With PET-MAD-S 1.6 (machine-learned potential), we obtain for tetragonal lead tin sulfide (PbSn₄S₅) (I4/mmm) a unit cell volume (Z = 2) of 503.8 Å³.
With DFT-PBEsol, we obtain for trigonal AlBaHSi (P3m1) a unit cell volume of 81.40 Å³, a number of atoms in the cell of 4 and a volume per atom of 20.35 Å³.
With BEEF-vdW, we obtain for orthorhombic indium aluminum nitride (InAl₃N₄) (Amm2) a unit cell volume (16 atoms) of 191.3 Å³.
Calculations on hexagonal niobium titanium boride (NbTiB₄) (P6/mmm) with DFT-r2SCAN yield a unit cell volume of 53.17 Å³ and a number of formula units Z of 1.
With DFT-PBEsol, we obtain for hexagonal indium vanadium selenide (InVSe₂) (P6̄m2) a unit cell volume of 83.56 Å³ and a number of formula units Z of 1.
Calculations on rhombohedral Ti₂W₅ intermetallic (R3̄m) with DFT-PBEsol yield a unit cell volume (hexagonal axes, 21 atoms) of 327.0 Å³.
With r2SCAN+rVV10, we obtain for orthorhombic SSc₂Se₂ (Fddd) a unit cell volume (80 atoms) of 1827 Å³ and a volume per atom of 22.84 Å³.
Calculations on monoclinic copper zinc gallium sulfide (CuZn₁₀GaS₁₂) (Cm) with r2SCANh yield a unit cell volume of 936.5 Å³ and a number of formula units Z of 2.